Q: What does HSE06 give for hexagonal iron aluminum germanide (Fe6AlGe) [P-6m2] (NM calculation) (remark: doubtful: it includes the strain energy of another functional's geometry)?
A: The energy difference E − E(FM start) is 1864 meV per Fe atom.